Computed values

HSE06 gives C11H9Cl2N3O4 [#2] a calculated band gap of 2.1 eV.